ScAl7N8 [Cm], T/K = 600 by r2SCAN meta-GGA => heat-carrier mean free path (median) 80 nm, κ-weighted median phonon speed 5.4 km s⁻¹, median heat-carrier lifetime 14 ps
Ba3FeUS6 [R-3c], T/K = 600 by r2SCAN+rVV10 => phonon frequency below which 50% of the heat is carried for a grain size of 100 nm 38 cm-1, phonon frequency below which 90% of the heat is carried for a grain size of 100 nm 128 cm-1
C17H14FIO2S [P-1] by r2SCAN+rVV10 => energy above the ground-state hull 224 meV per atom, cohesive energy Ec 4.99 eV per atom, density ρ 1.90 g/cc, spin-orbit-corrected formation energy per atom -0.136 eV per atom
Au8Ag3In2 [Cmmm], (110)-oriented surface, 14.0 Å thick by AM05 => workfunction 4.41 eV
BeCd3S4 [I-42m], (100)-oriented surface, 14.0 Å thick by HSEsol => calculated direct band gap 1.603 eV
V4S9Br4 [P4/nmm], T/K = 300 by r2SCAN+rVV10 => median speed of heat-carrying phonons along the lowest-κ direction 1.1 km s⁻¹, median phonon scattering time for heat-carrying modes in the direction of poorest heat conduction 18 ps
CdZnO2 [P-4m2] by r2SCAN+SOC (remark: The undoped crystal's own electrons and holes change the coefficient by 10 μV/K or more up to 10¹⁹ per cm³ at 600 K and up to 10²⁰ at 900 K, and the second set's often at heavier doping and lower temperature too. Those values, of which some even have their sign reversed, hang on the gap, and on giving electrons and holes the same relaxation time. r2SCAN usually makes a gap too narrow. HSE06 gives these bands a gap of 1.44 eV) => relaxation-time-normalized electrical conductivity of the undoped crystal parallel to the a axis at 300 K 0.0022 ×10¹⁸ per Ω m s, relaxation-time-normalized electrical conductivity of the undoped crystal parallel to the a axis at 600 K 0.20 ×10¹⁸ per Ω m s, relaxation-time-normalized electrical conductivity of the undoped crystal parallel to the a axis at 900 K 1.0 ×10¹⁸ per Ω m s, conductivity-to-relaxation-time ratio (undoped, c direction, 300 K) 0.0018 ×10¹⁸ per Ω m s, conductivity-to-relaxation-time ratio (undoped, c direction, 600 K) 0.17 ×10¹⁸ per Ω m s, conductivity-to-relaxation-time ratio (undoped, c direction, 900 K) 0.93 ×10¹⁸ per Ω m s
Mn2Fe9Hg3 [P4/mmm] by r2SCAN meta-GGA => formation enthalpy 0.07 eV per atom